Computed values

## WSi2(001) [I4/mmm] on top of LiTa3O8(010) [C2/c]
r²SCAN+rVV10 with HSE06 band edges results
remark: this method failed a lab check: a barrier's change between two metals on one substrate
φ_Bn: 0.41 eV
φ_Bp: 4.49 eV